We ran r2SCANh on Pb<sub>2</sub>SbI in R-3m and found that its total magnetic moment per formula unit is 0.00 μB.

When CoNiAl in P3m1 is calculated with MS-B86bl (remark: another spin order may be lower), the magnetic moment is 2.19 μB/formula unit.

We ran MS-B86bl on RbCuScF<sub>6</sub> in P312 (remark: another spin order may be lower) and found that its total magnetic moment per formula unit is 1.00 μB.

We ran r²SCAN on ErGa<sub>4</sub> in Imma (remark: 4f moments left out) and found that its magnetic moment is 0.00 μB per formula unit.

We ran r2SCAN+rVV10 on Cu(IO<sub>3</sub>)<sub>2</sub> in P2<sub>1</sub> (remark: the magnetic order is undecided) and found that its magnetic moment per formula unit is 1.00 μB.

When γ′-Fe4N in Pm-3m is calculated with WC, the total magnetic moment is 8.88 μB/formula unit.

We ran PBE on BaHf(BO<sub>3</sub>)<sub>2</sub> in R-3m and found that its magnetic moment per formula unit is 0.00 μB.

We ran PBEsol on Hf<sub>5</sub>CuSn<sub>3</sub> in P6<sub>3</sub>/mcm and found that its total magnetic moment is 0.00 μB per formula unit.